Computed values

DFT (r2SCAN) gives trigonal PdEuSbO₆ (P3̄1c, trigonal) a sizes of spin moments (with spin-orbit coupling, Eu) of 5.97 μB and a net spin moment (with spin-orbit coupling) of 5.98 μB per formula unit.

r²SCAN+U gives leningradite V₂Cu₃PbO₈Cl₂ a sizes of spin moments (with spin-orbit coupling, Cu) of 0.71 μB.

r²SCAN+U gives tetragonal CrSbO₄ (I4₁md, tetragonal) a sizes of spin moments (with spin-orbit coupling, Cr) of 2.41 μB.

r²SCAN+rVV10 gives monoclinic Au₂LiF₈ (C2/m, monoclinic) a sizes of spin moments (with spin-orbit coupling, Au) of 0.13 μB.

r²SCAN+rVV10 gives orthorhombic Am₂Fr₅S₄ICl₈ (Immm, orthorhombic) a sizes of spin moments (with spin-orbit coupling, Am) of 5.31 μB and a sizes of spin moments (with spin-orbit coupling, S) of 0.16 μB.

r²SCAN+U gives rhombohedral PuMnCa₂O₆ (R3̄, rhombohedral) a sizes of spin moments (with spin-orbit coupling, Mn) of 2.80 μB, a sizes of spin moments (with spin-orbit coupling, Pu) of 3.29 μB and a net spin moment (with spin-orbit coupling) of 6.83 μB per formula unit.

r²SCAN+U predicts that monoclinic Pu₂CaK₃O₆ (C2/m, monoclinic) has a sizes of spin moments (with spin-orbit coupling, Pu) of 3.86 μB and a net spin moment (with spin-orbit coupling) of 8.70 μB per formula unit.

DFT (r2SCAN) predicts that orthorhombic Al₉Ir₃Gd₂ (Cmcm, orthorhombic) has a sizes of spin moments (with spin-orbit coupling, Gd) of 7.10 μB.

r²SCAN+rVV10 predicts that monoclinic Ce₂PbRb₃S₆ (C2/m, monoclinic) has a sizes of spin moments (with spin-orbit coupling, Ce) of 0.54 μB.

r²SCAN+U predicts that triclinic Cu₂V₃P₆TeO₂₄ (P1, triclinic) has a sizes of spin moments (with spin-orbit coupling, Cu) of 0.60 μB and a net spin moment (with spin-orbit coupling) of 3.00 μB per formula unit.

DFT (r2SCAN) predicts that Ac2CuGaO6 (P4/mmm) has a sizes of spin moments (with spin-orbit coupling, Cu) of 0.75 μB.

r²SCAN+U gives tetragonal CrZnAc₂O₆ (P4/mmm, tetragonal) a sizes of spin moments (with spin-orbit coupling, Cr) of 1.64 μB.

DFT (r2SCAN) predicts that monoclinic Cr₇Te₈ (C2/m, monoclinic) has a sizes of spin moments (with spin-orbit coupling, Te) of 0.18 μB and a net spin moment (with spin-orbit coupling) of 26.05 μB per formula unit.

DFT (r2SCAN) gives Np2ClF6 (Immm) a sizes of spin moments (with spin-orbit coupling, Np) of 2.89 μB and a net spin moment (with spin-orbit coupling) of 6.73 μB per formula unit.

DFT (r2SCAN) gives TiTa5Sn2 (P-4m2) a sizes of spin moments (with spin-orbit coupling, Ti) of 0.41 μB.

DFT (r2SCAN) predicts that orthorhombic IrRhNiCr (Pmm2, orthorhombic) has a sizes of spin moments (with spin-orbit coupling, Cr) of 2.24 μB, a sizes of spin moments (with spin-orbit coupling, Ni) of 0.85 μB, a sizes of spin moments (with spin-orbit coupling, Rh) of 0.46 μB, a sizes of spin moments (with spin-orbit coupling, Ir) of 0.45 μB and a net spin moment (with spin-orbit coupling) of 0.64 μB per formula unit.

DFT (r2SCAN) predicts that rhombohedral OsLiF₆ (R3̄, rhombohedral) has a sizes of spin moments (with spin-orbit coupling, Os) of 1.37 μB.

DFT (r2SCAN) predicts that tetragonal CuPt₁₂Co₃ (P4/mmm, tetragonal) has a sizes of spin moments (with spin-orbit coupling, Co) of 2.29 μB and a net spin moment (with spin-orbit coupling) of 8.83 μB per formula unit.

DFT (r2SCAN) predicts that orthorhombic Pt₆Co₅V (Immm, orthorhombic) has a sizes of spin moments (with spin-orbit coupling, V) of 1.38 μB, a sizes of spin moments (with spin-orbit coupling, Co) of 2.13 μB, a sizes of spin moments (with spin-orbit coupling, Pt) of 0.27 μB and a net spin moment (with spin-orbit coupling) of 10.06 μB per formula unit.

DFT (r2SCAN) gives orthorhombic Rh₅CoW₂ (Amm2, orthorhombic) a sizes of spin moments (with spin-orbit coupling, W) of 0.15 μB, a sizes of spin moments (with spin-orbit coupling, Co) of 1.66 μB, a sizes of spin moments (with spin-orbit coupling, Rh) of 0.13 μB and a net spin moment (with spin-orbit coupling) of 1.73 μB per formula unit.

r²SCAN+rVV10 predicts that monoclinic PuPa₂K₂Te₆ (C2/m, monoclinic) has a sizes of spin moments (with spin-orbit coupling, Pa) of 1.11 μB, a sizes of spin moments (with spin-orbit coupling, Pu) of 5.03 μB and a net spin moment (with spin-orbit coupling) of 7.69 μB per formula unit.

DFT (r2SCAN) gives tetragonal OsCsO₄ (I4₁/a, tetragonal) a sizes of spin moments (with spin-orbit coupling, Os) of 0.29 μB.

r²SCAN+U gives Ba3Co3(TeO6)(PO4)2 (P321) a sizes of spin moments (with spin-orbit coupling, Co) of 2.49 μB.

DFT (r2SCAN) gives perovskite IrSrO₃ a sizes of spin moments (with spin-orbit coupling, Ir) of 0.00 μB and a net spin moment (with spin-orbit coupling) of 0.00 μB per formula unit.

r²SCAN+rVV10 predicts that tetragonal ReCs₂I₅Br (I4mm, tetragonal) has a sizes of spin moments (with spin-orbit coupling, Re) of 1.91 μB.

r²SCAN+U predicts that CsNpPuCl6 (P-31c) has a sizes of spin moments (with spin-orbit coupling, Np) of 3.65 μB, a sizes of spin moments (with spin-orbit coupling, Pu) of 5.24 μB and a net spin moment (with spin-orbit coupling) of 9.74 μB per formula unit.

r²SCAN+rVV10 predicts that rhombohedral PaY₃Rb₄Se₈ (R3̄m, rhombohedral) has a sizes of spin moments (with spin-orbit coupling, Pa) of 1.14 μB and a net spin moment (with spin-orbit coupling) of 1.63 μB per formula unit.

r²SCAN+rVV10 gives Na3Eu3GaSb4 (P63mc) a sizes of spin moments (with spin-orbit coupling, Eu) of 6.86 μB and a net spin moment (with spin-orbit coupling) of 20.90 μB per formula unit.

DFT (r2SCAN) predicts that HfTiMnCo (F-43m) has a sizes of spin moments (with spin-orbit coupling, Mn) of 0.36 μB and a sizes of spin moments (with spin-orbit coupling, Co) of 1.03 μB.

DFT (r2SCAN) predicts that trigonal NpPtPbO₆ (P3̄1c, trigonal) has a sizes of spin moments (with spin-orbit coupling, Np) of 0.98 μB.

r²SCAN+U gives rhombohedral NbPuO₆ (R3̄, rhombohedral) a sizes of spin moments (with spin-orbit coupling, Pu) of 1.13 μB.

DFT (r2SCAN) gives Cr3Ir (Pm-3n) a sizes of spin moments (with spin-orbit coupling, Cr) of 2.04 μB.